Calculated properties

Task: estimate the DFT (PBEsol) result for hexagonal C2 Si1 Ti2 V1 (space group P-6m2, #187).
Answer: elastic constant C33 370.5 GPa, elastic constant C44 182.4 GPa, isotropic Poisson ratio (VRH) 0.228, longitudinal sound speed in the polycrystalline material 9.021 km s⁻¹, isotropic aggregate VS 5.352 km s⁻¹ and Debye temperature ΘD from the average sound velocity 788.9 K

Task: estimate the r2SCAN shifted to the HSE06 gap result for trigonal K3 Na1 Np2 O9 (space group P-3m1, #164).
Answer: index of refraction at 589 nm for light polarized perpendicular to the c-axis 2.14 and refractive index n in the crystallographic c direction at λ = 589 nm 2.16

Task: estimate the DFT (r2SCAN) result for tetragonal Pd9 Ti2 Zr1 (space group P4/mmm, #123).
Answer: density of electronic states at εF 0.30 per eV per atom

Task: estimate the DFT (r2SCAN) result for hexagonal Np1 Pt3 (space group P6_3/mmc, #194).
Answer: heat of formation -0.9 eV/atom

Task: estimate the DFT (r2SCAN) result for SrAu2In6 (space group P4/mmm).
Answer: real part ε1 of the complex permittivity for 633 nm light -28 and imaginary part of the dielectric function at 633 nm 20

Task: estimate the r2SCAN+rVV10 result for tetragonal Ag1 Bi2 La1 (space group P4/nmm, #129).
Answer: reflectivity for light of wavelength 450 nm 53 %, reflectivity for light of wavelength 550 nm 52 %, reflectivity for light of wavelength 633 nm 49 % and reflectivity for light of wavelength 650 nm 48 %

Task: estimate the r2SCAN+U and HSE06 result for orthorhombic Ga1 In1 Mn1 O4 (space group Imma, #74).
Answer: ωLO,max 667 cm^-1

Task: estimate the DFT (r2SCAN) result for tetragonal Fe1 Rh6 Ru1 (space group P4/mmm, #123).
Answer: density of electronic states at εF 0.98 per eV per atom

Task: estimate the DFT (r2SCAN) result for tetragonal Ba1 Ga2 Zn2 (space group P4/nmm, #129).
Answer: wavelength of the dip in R(λ) 630 nm and dip reflectivity R_dip 50 %

Task: estimate the r2SCAN+U result for monoclinic Cr3 Cu1 O8 (space group C2/m, #12) (remark: without LO-TO splitting).
Answer: top zone-centre optical mode 949 cm^-1

Q: What does hybrid DFT (HSE06) give for Cs2MnO4 (space group Pnma)?
A: The largest unsigned sphere-projected magnetic moment among manganese sites is 0.82 Bohr magnetons.

Task: estimate the hybrid DFT (HSE06) result for the (110) surface of CaMgLa2 (space group P4/mmm) (11.3 Å film).
Answer: D(E) averaged from about 0.2 eV below to about 0.2 eV above EF 0.844 states/eV per atom

Task: estimate the r2SCAN+rVV10 result for orthorhombic Au2 Rb2 S1 Se1 (space group Amm2, #38).
Answer: volume 30 A^3/atom

Q: What does r2SCAN+rVV10 give for LaHfSe3 (space group C2/m)?
A: The La 5d electron count per atom (filled states) is 1.9, the La 4f electron count per atom (filled states) is 0.2, the EF-referenced center of mass of the occupied La 4f partial DOS is -2.87 eV, the Hf 5d electron count per atom (filled states) is 2.8, the Se 4p electron count per atom (filled states) is 4.5 and the EF-referenced center of mass of the occupied Se 4p partial DOS is -3.87 eV.

Task: estimate the DFT (PBEsol) result for SrSbS4 (space group P-1) (+3% biaxial strain in the (001) plane, other dimensions held).
Answer: average electron effective mass 0.48 m₀

Task: estimate the r2SCAN + SOC result for electrons in ZrSiTe (space group P4/nmm) (remark: The undoped crystal's own electrons and holes change the coefficient by 10 μV/K or more up to 10²¹ per cm³ at 300 K, up to 10²¹ at 600 K and up to 10²¹ at 900 K, and the second set's often at heavier doping and lower temperature too. Those values hang on the overlap, and on giving electrons and holes the same relaxation time. r2SCAN can close a real gap. HSE06 gives these bands no gap).
Answer: S (600 K, doping 1e+18 cm⁻³) -8 μV/K, S (600 K, doping 1e+19 cm⁻³) -8 μV/K and S (600 K, doping 1e+20 cm⁻³) -8 μV/K